Calculated properties

ScMnNi (space group Imma, No. 74)
functional: r2SCAN
unit-cell volume: 180.1 Å³
number of formula units Z: 4

Ti3AlB (space group Pm-3m)
functional: mBEEF
cell volume V: 76.61 Å³
number of atoms in the cell: 5
volume per atom: 15.32 Å³

MgIr$_{3}$Pt$_{2}$Zn$_{4}$ (space group P4/mmm, No. 123)
functional: r2SCAN
cell volume (20 atoms): 280.0 Å³

In3AlN2P2 (space group Cmm2)
functional: PET-MAD-S 1.6 (machine-learned potential)
unit-cell volume: 299.1 Å³
number of atoms in the cell: 16